Within r2SCAN+rVV10, Cs2CeBi2S6 (space group C2/m) is found to have a unit cell volume of 709.3 Å³ and a number of formula units Z of 2.
monoclinic Y<sub>2</sub>O<sub>3</sub> (space group No. 12) was studied in PBE, where its unit cell volume (Z = 6) equals 419.4 Å³.
Within r2SCAN+rVV10, Li<sub>2</sub>PaTe<sub>3</sub> (space group No. 12) is found to have a unit cell volume of 686.9 Å³ and a number of atoms in the cell of 24.
Within r2SCAN, Li<sub>5</sub>Zr<sub>2</sub> (space group No. 166) is found to have a unit cell volume (hexagonal axes) of 421.4 Å³, a number of atoms in the cell of 21 and a volume per atom of 20.07 Å³.
Within LDA, V<sub>2</sub>NAs (space group No. 194) is found to have a unit cell volume (Z = 2) of 89.12 Å³.
Within r2SCAN, SnSi<sub>6</sub>C (space group No. 156) is found to have a unit cell volume of 153.9 Å³ and a number of atoms in the cell of 8.
ilmenite-type CaPbO<sub>3</sub> was studied in HSE06, where its unit cell volume (hexagonal axes) equals 430.5 Å³ and its number of atoms in the cell equals 30.
WPtCu (space group P4/nmm) was studied in HISS+SOC, where its unit cell volume equals 84.73 Å³ and its number of atoms in the cell equals 6.
ZrPtAl (space group No. 187) was studied in r2SCAN, where its unit cell volume (Z = 2) equals 107.3 Å³.
MgHfIrAl (space group No. 216) was studied in SCAN, where its unit cell volume equals 254.2 Å³ and its number of formula units Z equals 4.
Within HSE06, ScB<sub>3</sub>O<sub>6</sub> (space group No. 5) is found to have a unit cell volume (20 atoms) of 231.6 Å³.
Within r2SCAN, at 300 K with vibrations, LiN3 (space group C2/m) is found to have a unit cell volume (8 atoms) of 90.24 Å³.